DFT results

1. Sr2ZrTiO6 (space group Pmm2, No. 25): r2SCAN cell volume V 132.7 Å³, number of atoms in the cell 10
2. NdPd2Sn2 (space group I4/mmm, No. 139): HSE06 (remark: doubtful: the cell isn't fully relaxed) volume of the conventional unit cell (10 atoms) 227.1 Å³
3. VRu2MoN4 (space group P3m1): r2SCAN conventional cell volume (Z = 1) 78.19 Å³, volume per atom 9.774 Å³
4. In2B2PSbAs2 (space group C2, No. 5): PBE volume of the conventional unit cell 333.6 Å³, number of formula units Z 2
5. SrAg2BSe4 (space group I222, No. 23): r2SCAN unit-cell volume (Z = 2) 358.7 Å³, volume per atom 22.42 Å³
6. Ir4SiGe (space group P-6m2, No. 187): PBEsol unit-cell volume 83.43 Å³, number of formula units Z 1, volume per atom 13.91 Å³
7. (CO2)(BrCl) (space group P21): r²SCAN+rVV10 unit cell volume (10 atoms) 209.0 Å³
8. PbSn3Te3Se (space group Amm2, No. 38): PBEsol unit cell volume 486.9 Å³, number of formula units Z 2
9. B2 AuZn: r2SCAN volume of the conventional unit cell (2 atoms) 31.49 Å³, volume per atom 15.74 Å³
10. Eu3(BH4)3(BO3) (space group Cmc21): r2SCAN unit cell volume (88 atoms) 951.3 Å³
11. KNa3Mg4F12 (space group Pm, No. 6): r2SCAN unit cell volume (20 atoms) 232.4 Å³
12. BaPaIr2 (space group Fm-3m): r2SCAN cell volume (Z = 4) 359.4 Å³
13. Co2PdPtNi5 (space group Cm, No. 8): HSE06 (remark: doubtful: the cell isn't fully relaxed) conventional cell volume 227.7 Å³, number of formula units Z 2
14. Zr4BeSiB6 (space group Pmm2): r2SCAN conventional cell volume 135.6 Å³, number of formula units Z 1
15. Ca2Pb3As3O12Br (space group P6_3/m, No. 176): MACE-MPA-0 (machine-learned potential) conventional cell volume 683.3 Å³, number of atoms in the cell 42
16. In2TeS2 (space group R3m, No. 160): r²SCAN+rVV10 conventional cell volume (hexagonal axes, Z = 3) 408.0 Å³